DFT results

Task: estimate the r2SCAN+rVV10 result for Na2TlSbCl6 in R3.
Answer: bulk modulus 20 GPa

Task: estimate the PBEsol result for GaAlNAs in P-4m2.
Answer: bulk modulus 109 GPa

Experiment gives Ti3GeC2 (P63/mmc) a bulk modulus of 169 GPa (sound velocities).
Q: What does revPBE give for Ti3GeC2 MAX phase?
A: The bulk modulus is 168 GPa.

Task: estimate the r2SCAN result for Ag4Sb2O5 in Pnna.
Answer: bulk modulus 33 GPa

Q: What does r2SCAN give for LaSi in Cmcm?
A: The bulk modulus is 66 GPa.

Q: What does SevenNet-0 (machine-learned potential) give for YScAg4 in C2/m?
A: The bulk modulus is 73 GPa.

Q: What does PET-OMAD-S+D3(BJ) (machine-learned potential) give for Hf2SnS4Se2 in Cm?
A: The bulk modulus is 42 GPa.

Q: What does r2SCAN+D4 give for Ge2P2Se6 in P21/c?
A: The bulk modulus is 18 GPa.